DFT results

[RPBE] MnP-type RhGe: unit-cell volume (8 atoms) = 126.2 Å³, volume per atom = 15.78 Å³
[PET-MAD-S 1.6 (machine-learned potential)] Ta2ZrSi2C5 (space group P3m1): unit-cell volume (10 atoms) = 130.1 Å³
[HSE06] MgSn(BO3)2 (space group R-3): unit-cell volume (hexagonal axes) = 287.7 Å³, number of formula units Z = 3
[r2SCAN] ordered Sr2Ge0.5Sn0.5 (space group R-3m): unit-cell volume (hexagonal axes) = 720.8 Å³, number of atoms in the cell = 18